When Ga1 In1 O3 in R-3 is calculated with r²SCAN, the unit cell volume (hexagonal axes) is 333.9 Å³, the number of formula units Z is 6 and the volume per atom is 11.13 Å³. We ran LDA on Pd3Al in Cmmm and found that its unit cell volume is 111.6 Å³ and its number of atoms in the cell is 8. When Co5 Se6 in R-3 is calculated with r²SCAN, the unit cell volume (hexagonal axes, 33 atoms) is 533.9 Å³. We ran PBEsol on lanthanum monosilicide in Cmcm and found that its conventional cell volume is 394.3 Å³ and its number of atoms in the cell is 16. When GeS in R-3m is calculated with r2SCAN+rVV10, the unit cell volume (hexagonal axes, Z = 6) is 255.0 Å³. When tetragonal Heusler Rh2FeSn is calculated with vdW-DF2, the unit cell volume (Z = 2) is 132.6 Å³ and the volume per atom is 16.57 Å³. When Al5 Co1 Ni1 Ti4 in Pm is calculated with r²SCAN, the cell volume V is 168.2 Å³, the number of formula units Z is 1 and the volume per atom is 15.29 Å³. We ran PBEsol on Ag5 Cu1 Sn2 in Pmm2 and found that its conventional cell volume (Z = 1) is 140.0 Å³ and its volume per atom is 17.50 Å³. We ran r2SCAN+rVV10 on TiTaV2O9I in P4/n and found that its conventional cell volume (28 atoms) is 436.0 Å³ and its volume per atom is 15.57 Å³. When Cu2CrSnSe4 in Pm is calculated with r²SCAN, the volume of the unit cell is 170.2 Å³, the number of formula units Z is 1 and the volume per atom is 21.28 Å³. We ran r²SCAN on NiRhAl4 in P3m1 and found that its unit cell volume (6 atoms) is 84.37 Å³ and its volume per atom is 14.06 Å³. When Cu2 Si2 Sr1 in I4/mmm is calculated with PBEsol, the cell volume (Z = 2) is 168.8 Å³ and the volume per atom is 16.88 Å³. We ran PBEsol on ZrMoGe in Pnma and found that its conventional cell volume is 204.8 Å³ and its number of formula units Z is 4. We ran HSE06 on Ag3 Ga2 Sr1 in P6/mmm and found that its volume of the unit cell (6 atoms) is 128.3 Å³. When F12 K6 Rh1 in P-1 is calculated with r²SCAN, the cell volume V is 351.5 Å³ and the number of atoms in the cell is 19. When Pd4 Y3 in R-3 is calculated with LDA, the conventional cell volume (hexagonal axes, 42 atoms) is 810.8 Å³. When HfTi2Mo in Immm is calculated with MS0, the cell volume (8 atoms) is 141.8 Å³. When BaTcO3 in Pm-3m is calculated with HSE06, the conventional cell volume (Z = 1) is 64.90 Å³. We ran r2SCAN+D4 on F5 N2 P1 in P1 and found that its unit-cell volume (Z = 1) is 119.9 Å³ and its volume per atom is 14.99 Å³. We ran PBEsol on R-niobium(V) oxide in C2/m and found that its volume of the unit cell (14 atoms) is 194.6 Å³. We ran PET-OMat-S (machine-learned potential) on Co1 Fe3 Ni5 Pt1 in Pm and found that its cell volume V (10 atoms) is 116.7 Å³. We ran HSE06 on titanium orthosilicate in Cmcm and found that its unit cell volume (Z = 4) is 261.8 Å³. When Al1 Ca6 Mg5 in Immm is calculated with r²SCAN, the cell volume V (24 atoms) is 724.3 Å³. When Ca1 H6 Lu1 Na1 in P-6 is calculated with PBEsol+D3(BJ), the volume of the conventional unit cell is 90.46 Å³ and the number of atoms in the cell is 9.